Calculated properties

When monoclinic Y4GaTe2Se (P2/m, No. 10) is calculated with r²SCAN+rVV10, the second-order elastic constant C44 is 56.1 GPa, the second-order elastic constant C55 is 55.4 GPa, the second-order elastic constant C66 is 43.1 GPa, the second-order elastic constant C15 is -18.8 GPa, the second-order elastic constant C25 is 19.8 GPa and the second-order elastic constant C35 is 0.2 GPa.

When Ba2Pd4InGe (P-3m1) is calculated with r²SCAN, the unscreened plasma frequency is 4.75 eV, the r.m.s. Fermi speed is 6.43 ×10⁵ m/s, the ρ·λ is 15.4 ×10⁻¹⁶ Ω m², the minimum unscreened plasma frequency is 1.02 eV, the largest intraband plasma frequency is 5.77 eV and the ρ0λ along the best axis is 10.5 ×10⁻¹⁶ Ω m².

We ran r²SCAN+rVV10 with HSE06 band edges on a Vac_F center in monoclinic VOF3 (P21/c, No. 14) (Wyckoff position 4e at (0.41, 0.61, 0.81), chemical potentials fixed by the host's decomposition products) (remark: further charges may be stable) and found that its defect formation energy ΔHD,q (q = +1, EF = EV) is -1.80 eV, its defect formation energy ΔHD,q (q = 0, EF = EV) is 1.44 eV and its defect formation energy ΔHD,q (q = -1, EF = EV) is 6.70 eV.

We ran r²SCAN on Mg2CdZnO4 (I-42m) and found that its static relative permittivity is 7.4.

When holes in monoclinic Sn5Se7 (C2/m, No. 12) is calculated with r²SCAN+SOC (remark: The undoped crystal's own electrons and holes change the coefficient by 10 μV/K or more up to 10²⁰ per cm³ at 300 K, up to 10²¹ at 600 K and up to 10²¹ at 900 K, and the second set's often at heavier doping and lower temperature too. Those values, of which some even have their sign reversed, hang on the overlap, and on giving electrons and holes the same relaxation time. r2SCAN can close a real gap. HSE06 gives these bands no gap), the Seebeck coefficient S at T = 900 K and doping concentration 1e+20 cm⁻³ is 7 μV K⁻¹ and the Seebeck coefficient S at T = 900 K and doping concentration 1e+21 cm⁻³ is 20 μV K⁻¹.

We ran HSEsol on the (110) surface of CaGaI3 (C2/m) (12.9 Å film) and found that its computed minimum direct band gap is 3.843 eV.

When rhombohedral Li3Pu3SnS8 (R-3m, No. 166) is calculated with r²SCAN, the N_6d(EF) of Pu in states/(eV·Pu atom) is 0.028, the N_5f(EF) of Pu in states/(eV·Pu atom) is 0.99, the N_5s(EF) of Sn in states/(eV·Sn atom) is 0.053, the N_5p(EF) of Sn in states/(eV·Sn atom) is 0.002 and the N_3p(EF) of S in states/(eV·S atom) is 0.015.

When trigonal K3Sc(BO3)2 (P-3m1, No. 164) (gap: own, wavelength: 589, thickness: 500) is calculated with r²SCAN with independent particles and r²SCAN0's gap, at 589 nm, the real part of the refractive index at 589 nm (provided the direct gap exceeds the photon energy) is 1.625 and the Δn at 589 nm (for hν < direct Eg) is 0.045.

We ran HSE06 on Mg on Si's site next to Ti on Si's site in beta-Si3N4 (P63/m) (remark: the host may rearrange around Mg_Si–Ti_Si(+1); shallow levels aren't counted) and found that its highest thermodynamically stable charge state is 1 e.

We ran r²SCAN+rVV10 on rhombohedral Fr3NbTeS3 (R3m, No. 160) and found that its electric field gradient (EFG) Vzz at francium nuclei is -20.6 ×10²¹ V/m², its electric field gradient asymmetry η at the francium nucleus is 0.09, its electric field gradient (EFG) Vzz at niobium nuclei is 2.70 ×10²¹ V/m², its electric field gradient asymmetry η at the niobium nucleus is 0.00, its magnitude of the Nb quadrupole coupling constant is 20.9 MHz and its highest ν_NQR(Nb) is 3.48 MHz.

When Zr2Hf2Ge3 (C2/m) is calculated with r²SCAN, the ΔEf is -0.50 eV atom⁻¹.

We ran HSE06+SOC on In0.5625Ga0.4375As/In0.4375Al0.4375Ga0.125As0.875P0.125 on InP(001) and found that its CBM of In0.4375Al0.4375Ga0.125As0.875P0.125 relative to In0.5625Ga0.4375As is 0.507 eV, its VBM of In0.5625Ga0.4375As relative to In0.4375Al0.4375Ga0.125As0.875P0.125 is 0.279 eV, its computed energy gap of In0.5625Ga0.4375As is 0.601 eV and its computed energy gap of In0.4375Al0.4375Ga0.125As0.875P0.125 is 1.39 eV.

When monoclinic PbSnSSe (P2/m, No. 10) (uniaxial [100] strain of -1.5%) is calculated with GGA-PBEsol, the energy relative to the unstrained structure is 1.093 meV per atom and the axial stress under uniaxial loading (tensile positive) is -0.888 GPa.

When hexagonal YAuAl (P-62m, No. 189) is calculated with r²SCAN, the interband imaginary permittivity ε″ at 0.5 eV is 15, the interband imaginary permittivity ε″ at 0.75 eV is 21, the interband imaginary permittivity ε″ at 1 eV is 30, the interband imaginary permittivity ε″ at 1.25 eV is 33, the interband imaginary permittivity ε″ at 1.5 eV is 29 and the interband imaginary permittivity ε″ at 2 eV is 18.

We ran HSE06 on monoclinic CoOF3 (C2/m, No. 12) and found that its max. abs. magnetic moment per Co atom (within atomic spheres) is 3.16 Bohr magnetons, its max. abs. magnetic moment per O atom (within atomic spheres) is 0.56 Bohr magnetons and its max. abs. magnetic moment per F atom (within atomic spheres) is 0.21 Bohr magnetons.

When the tetragonal ordered In0.6Al0.4Sb(100) surface (I-4m2, No. 119) (thickness t = 4.5 Å) is calculated with HSE12s, the conduction band minimum below the vacuum level is 3.68 eV.

When orthorhombic Sr2ScSb2 (Ibam, No. 72) is calculated with r²SCAN+rVV10 shifted to the HSE06 gap, the n∞ is 3.19, the high-frequency dielectric constant is 10.2, the index of refraction at 589 nm is 3.14, the double refraction at long wavelengths is 0.347, the optical anisotropy Δn (589 nm) is 0.250 and the energy at which direct absorption first reaches 1 per micrometre is 0.76 eV.

When a W_Ge center in amorphous O66.67Ge33.33 (⟨…⟩ over sites) is calculated with HSE06 (remark: this method missed its lab check; a learned potential made the glass), the -1 → 0 charge transition level above the valence band top, atoms fixed in the relaxed structure of charge state -1 is 3.52 eV and the E_CBM − ε_vert(-1→0) is 1.69 eV.

We ran r²SCAN+SOC on electrons in orthorhombic LaV3O9 (C2221, No. 20) (remark: The electrons are so heavy that they may hop rather than move in bands, which the calculation assumes) and found that its Seebeck coefficient S at T = 600 K and doping concentration 1e+18 cm⁻³ is -759 μV K⁻¹, its Seebeck coefficient S at T = 600 K and doping concentration 1e+19 cm⁻³ is -561 μV K⁻¹, its Seebeck coefficient S at T = 600 K and doping concentration 1e+20 cm⁻³ is -363 μV K⁻¹ and its Seebeck coefficient S at T = 600 K and doping concentration 1e+21 cm⁻³ is -171 μV K⁻¹.

We ran r²SCAN with HSE06 band edges on Mo on V's site in CaV2O6 (C2/m) and found that its photoluminescence linewidth at room temperature for recombination of a valence-band hole with the defect in charge state 0 is 0.51 eV.

We ran r²SCAN on rhombohedral GdTc3O12 (R3c, No. 161) and found that its energy above the convex hull is 0.0 meV per atom, its cohesive energy per atom is 5.40 eV atom⁻¹ and its crystal density is 3.09 g cm⁻³.

When Ca2AuAl3 (P63/mmc) is calculated with r²SCAN, the nearest-neighbour bond length d(Au–Al) is 2.77 Å and the nearest-neighbour bond length d(Ca–Al) is 3.21 Å.

When Nowotny–Juza LiZnP is calculated with r²SCAN, the crystal density is 3.77 g cm⁻³, the energy above the convex hull of competing phases is 139 meV per atom and the cohesive energy per atom is 2.66 eV atom⁻¹.

When monoclinic Sr3CuMnO6 (C2/c, No. 15) is calculated with r²SCAN+U, the cell volume per atom is 13.2 Å³/atom.

We ran r²SCAN+rVV10 on Pt(111)/rock salt-type LiF(001) (remark: this method failed a lab check: a work of adhesion's change between two substrates) and found that its work of separation W_sep is 0.460 J m-2, its work of adhesion (capped at twice the metal surface energy) is 0.459 J m-2 and its Young's contact angle is 141 deg.

When orthorhombic ZnNiPt2O6 (Cmmm, No. 65) (for T = 300 K) is calculated with r²SCAN+U, the frequency ω at which the normalized cumulative κL reaches 50% is 61 cm-1 and the frequency ω at which the normalized cumulative κL reaches 90% is 196 cm-1.

When the (131) surface of PrCuGe2 (Cmcm) is calculated with r²SCAN, the adsorption energy E_ads of H at the r2SCAN level is 0.00 eV, the adsorption energy E_ads of S at the r2SCAN level is -1.68 eV and the E_ads(H) − E_ads(S) (r2SCAN) is 1.68 eV.

We ran HSE06+SOC on the junction between ZnTe and Hg0.1875Zn0.125Cd0.6875Se, pseudomorphic on ZnTe(001) and found that its CBM of Hg0.1875Zn0.125Cd0.6875Se relative to ZnTe is -1.520 eV, its VBM of ZnTe relative to Hg0.1875Zn0.125Cd0.6875Se is 0.621 eV, its computed energy gap of ZnTe is 1.989 eV and its computed energy gap of Hg0.1875Zn0.125Cd0.6875Se is 1.090 eV.

When trigonal PbAs2O6 (P-31m, No. 162) (for T = 300 K) is calculated with r²SCAN, the median vg of heat-carrying phonons along the κ_max direction is 2.5 km s⁻¹ and the median lifetime of the phonons responsible for heat conduction along the easiest heat-flow direction is 3.0 ps.

When SnTe(110) on a SrTa2O6(001) substrate is calculated with r²SCAN+rVV10 with HSE06 band edges, the VBM of SnTe relative to SrTa2O6 is 4.28 eV and the CBM of SnTe relative to SrTa2O6 is -0.273 eV.

We ran HSE06 on NbRhIr4 (Cmmm) and found that its computed VBM–CBM gap is 0.00 eV.

When LaSF(001) on a SrTiO3(100) substrate is calculated with r²SCAN+rVV10 with HSE06 band edges, the VBM of LaSF relative to SrTiO3 is -0.360 eV and the CBM of LaSF relative to SrTiO3 is -1.34 eV.